DFT results

Within HSE12, Cr3C2 (space group Cmcm) (biaxial ε∥ = +3%, (001) plane) is found to have an electronic density of states near the Fermi level (within about 0.2 eV) of 0.398 states/eV per atom.